DFT results

When cubic ordered InAs₀.₇₅P₀.₂₅ [No. 215] is calculated with MACE-MPA-0 (machine-learned potential), the unit cell volume is 231.0 Å³ and the number of atoms in the cell is 8.
We ran SevenNet-l3i5 (machine-learned potential) on zinc blende CdS and found that its unit cell volume (8 atoms) is 209.6 Å³ and its volume per atom is 26.20 Å³.
When orthorhombic Rb₂PdS₂ [No. 71] is calculated with r²SCAN+rVV10, the unit cell volume (10 atoms) is 258.6 Å³.
We ran r2SCAN meta-GGA on cubic TiNbMoRu [No. 216] and found that its unit cell volume (Z = 4) is 249.1 Å³.